Calculated properties

A fluorine substitutional on sulfur in Dy2OS2 (Pnma, orthorhombic) (Wyck. 4c, x/a = 0.4, y/b = 0.25, z/c = 0.01) was studied in r²SCAN with HSE06 band edges (remark: further charges may be stable), where its N_unpaired (q = +1) equals 0.00 and its N_unpaired (q = 0) equals 1.
Ca5MgZn6 (Immm, orthorhombic) was studied in r²SCAN, where its wavelength of the reflectance dip equals 610 nm and its reflectance at the dip equals 55 %.
GdCo4B4 (P42/nmc, tetragonal) was studied in r²SCAN (remark: metallic, and in good metals electrons carry most of the heat), where its Pugh's ratio B/G equals 2.08, its speed of longitudinal sound waves equals 6.84 km/s, its S-wave velocity V_S equals 3.70 km/s, its mean sound speed equals 4.13 km/s, its Θ_D equals 577 K and its κ_ph,min equals 1.7 W m-1 K-1.
Within EAM (force field), Ta2W2Cu (I4/mmm) is found to have an atomic volume of 16 Å3/atom.